Simulation summary

| Formula | Symmetry | Theory | Remark | Formation energy from the elements [eV/atom] |
|---|---|---|---|---|
| V2Mn4GeSi | I4mm | r2SCAN meta-GGA | doubtful | -0.18 |
| PtAu2Cu4 | #139 | r2SCAN+SOC | - | -0.03 |